First-principles data

With GFN1-xTB (tight binding), we obtain for Ti (titanium) (space group No. 229) a unit cell volume (2 atoms) of 35.60 Å³.
Calculations on AuRhSr₂N (space group No. 123) with r²SCAN yield a volume of the unit cell of 109.6 Å³, a number of atoms in the cell of 5 and a volume per atom of 21.92 Å³.
With PBEsol, we obtain for NbHf (space group No. 11) a unit cell volume (Z = 2) of 77.75 Å³.
Calculations on Be₄TeSe₇ (space group No. 216) with PBE+D3(BJ) yield a cell volume V of 1133 Å³ and a number of formula units Z of 4.
With PBE+D3(BJ), we obtain for ordered MoS₀.₅Se₁.₅ (space group No. 156) a unit cell volume (6 atoms) of 114.5 Å³.
Calculations on body-centered cubic platinum with BEEF-vdW yield a unit cell volume of 32.28 Å³ and a number of atoms in the cell of 2.
Calculations on Ca(OH)Cl (calcium hydroxychloride) (space group No. 156) with r²SCAN+rVV10 yield a volume of the unit cell of 63.48 Å³ and a number of atoms in the cell of 4.
With PET-MAD-S 1.6 (machine-learned potential), we obtain for CuZr₃N (space group No. 63) a cell volume of 333.5 Å³ and a number of atoms in the cell of 20.
Calculations on CdZn3Ge4N8 (space group P1) with r²SCAN+rVV10 yield a unit-cell volume of 187.2 Å³ and a number of formula units Z of 1.
With r²SCAN, we obtain for BaLaNi2Ge4 (space group Amm2) a volume of the conventional unit cell (16 atoms) of 327.4 Å³ and a volume per atom of 20.46 Å³.
With r²SCAN+rVV10, we obtain for MgLiPS₄ (space group No. 82) a unit-cell volume (Z = 2) of 312.9 Å³ and a volume per atom of 22.35 Å³.
With r²SCAN, we obtain for Zn₆ZrMg₂ (space group No. 191) a cell volume of 149.5 Å³ and a number of atoms in the cell of 9.